[MACE-MPA-0 (machine-learned potential)] MnCd3O4 (Pmmm, no. 47), on the lattice of MgCd3O4: lowest Γ-point phonon frequency excluding acoustic modes (imaginary reported as negative) = 87.33 1/cm
[PBEsol] PtO2F (C2221, no. 20): lowest Γ-point phonon frequency excluding acoustic modes (imaginary reported as negative) = 77.16 1/cm